r²SCAN predicts that interstitial Li in amorphous La2Hf2O7 (mean over sites, Fermi level at the valence band's top, against bcc Li) (remark: the same calculation in HSE06 failed its lab check; a learned potential made the glass) has a formation energy (charge +1) of -3.30 eV and a formation energy (charge 0) of 0.37 eV.
r²SCAN predicts that Ge on Sc's site in amorphous Sc2O3 (mean over sites, Fermi level at the valence band's top, against Ge and hcp Sc) (remark: the same calculation in HSE06 failed its lab check; a learned potential made the glass) has a formation energy (charge +1) of 3.07 eV, a formation energy (charge 0) of 6.51 eV and a formation energy (charge -1) of 8.69 eV.
r²SCAN gives C on Ge's site in amorphous GeO2 (mean over sites, Fermi level at the valence band's top, against graphite and Ge) (remark: the same calculation in HSE06 failed its lab check; a learned potential made the glass) a formation energy (charge +1) of 1.82 eV, a formation energy (charge 0) of 2.08 eV, a formation energy (charge -1) of 6.62 eV and a formation energy (charge -2) of 9.98 eV.
r²SCAN gives Si_Al in amorphous O-La-Al (20 at.% La and 20 at.% Al, balance O) (mean across sites, Fermi energy at the valence band edge, with elemental silicon and fcc aluminum as reference phases) (remark: the same calculation in HSE06 failed its lab check; a learned potential made the glass) a formation energy (charge +1) of -1.96 eV, a formation energy (charge 0) of 2.00 eV and a formation energy (charge -1) of 5.55 eV.
r²SCAN predicts that In on Al's site in amorphous Al2O3 (mean over sites, Fermi level at the valence band's top, against tetragonal In and fcc Al) (remark: the same calculation in HSE06 failed its lab check; a learned potential made the glass) has a formation energy (charge +1) of 4.19 eV, a formation energy (charge 0) of 4.09 eV, a formation energy (charge -1) of 8.33 eV and a formation energy (charge -2) of 11.51 eV.